Simulation summary

| formula | symmetry | system | method | remark | result |
|---|---|---|---|---|---|
| tetragonal Cu$_{2}$LaMg$_{2}$ | I4/mmm, #139 | - | DFT-PBEsol | - | average DOS within approximately ±0.2 eV of the Fermi level 0.655 states/eV per atom; direction-averaged Drude plasma frequency 5.280 eV; free-carrier plasma energy in the ab plane 5.283 eV; unscreened plasma frequency along c 5.275 eV; orientation-averaged ρλ product 10.60 10⁻¹⁶ Ω m²; (ρλ)_ab 10.75 10⁻¹⁶ Ω m² |
| orthorhombic Ba$_{2}$BN$_{2}$F | Pnma, #62 | substitutional carbon on the nitrogen site (C$_\text{N}$), crystallographic site 4c, frac. coords. [0.31, 0.25, 0.74] | r²SCAN with HSE06 band edges | - | zero-phonon line for electron capture in charge state 0 2.02 eV; structural relaxation energy after a defect of charge 0 captures an electron 0.64 eV; mean phonon energy E$_{ph}$ for capture of an electron by the 0 charge state 64 meV; lower-bound Huang-Rhys factor for capture of an electron by the defect with charge 0 10.0; classical barrier for electron capture by multiphonon emission at a center of charge 0 0.74 eV; emission peak energy for radiative electron capture in charge state 0 1.38 eV |
| amorphous SiO2/largely crystalline HfO2 with an oxide layer of 75% Ac and 25% Ce | - | - | r²SCAN with HSE06's opening | a learned potential made the glass | computed electronic band gap of the slab model 3.040 eV |
| Tl2CmP2S7 | C2/m | - | r²SCAN+rVV10 shifted to the HSE06 gap | - | E$_{onset}$ (direct absorption, α = 1/μm) 3.48 eV; computed absorption onset energy minus bandgap 0.44 eV; E$_{onset}$ (direct absorption, α = 10/μm) 3.92 eV; direct-transition absorption coefficient α(589 nm) 0.00 per μm; ideal solar cell efficiency for a 0.5 μm thick absorber with direct absorption only 1.9 % |
| tetragonal SnCoTi$_{4}$ | P4/mcc, #124 | - | DFT (r2SCAN) | - | atomic volume 17 Å³/atom |
| monoclinic AlNi$_{6}$La$_{2}$Si | C2/m, #12 | - | DFT (r2SCAN) | - | atomic volume 17 Å³/atom |
| LaMnSi2 | Cmcm | dilute P solute | DFT (r2SCAN) | it replaces Si | enthalpy of dissolution per solute atom at saturation 0.95 eV; solute-induced volume change -1.3 Å³ per solute atom |
| monoclinic sodium nickel dioxide | - | - | r²SCAN+U | - | electron effective mass along the b axis 0.83 m₀; electron effective mass along a direction 32° from the reciprocal axis c* 2.0 m₀; electron effective mass along a direction 32° from [100] 14 m₀ |